DFT results

1. RbNaNpCl6 (No. 163): r2SCAN+U magnetisation 0.11 T